DFT results

GaB₂N₂P in I4̄m2, -1.5% (110) biaxial strain, out-of-plane dimension fixed by PBEsol -> energy relative to the unstrained cell 7.342 meV/atom, mean in-plane stress, positive in tension -8.354 GPa
Ga₂BP₃ in Cmc2₁, uniaxially strained by -1.5% along [010] by r2SCAN -> energy relative to the unstrained cell 2.507 meV/atom, uniaxial stress, positive in tension -3.179 GPa
BaSrZr2O6 in Imm2, -1% uniaxial strain along [100] by PBEsol -> energy relative to the unstrained cell 1.089 meV/atom, uniaxial stress, positive in tension -2.264 GPa
Pt in Fm-3m, +3% uniaxial strain along [111] by GFN1-xTB (tight binding) -> energy relative to the unstrained cell -5.625 meV/atom, uniaxial stress, positive in tension -2.446 GPa
ordered Al₀.₅Sc₀.₅N in C2/m, -3% biaxial strain parallel to (100) by PBEsol -> energy relative to the unstrained cell 32.33 meV/atom, mean in-plane stress, positive in tension -18.47 GPa
CaMg2H6 in P4/mmm, +2.4% biaxial strain in the (110) plane by r²SCAN+D3(BJ)-ATM -> energy relative to the unstrained cell 4.498 meV/atom, mean in-plane stress, positive in tension 2.512 GPa
ZnMoN2 in P63mc, +3% biaxial strain in the (10-10) plane by HSE06 -> energy relative to the unstrained cell 33.64 meV/atom, mean in-plane stress, positive in tension 16.32 GPa
RbK2LaCl6 in R3, +1.5% uniaxial strain along [0001] by PBEsol -> energy relative to the unstrained cell 0.241 meV/atom, uniaxial stress, positive in tension 0.147 GPa